| crystal | case | method | isotropic part of the surface stress tensor (positive for tension) [N/m] |
|---|---|---|---|
| (111)-oriented L12 NiPt3 surface | outermost layer NiPt3, subsurface NiPt3 | r2SCAN meta-GGA | 3.6 |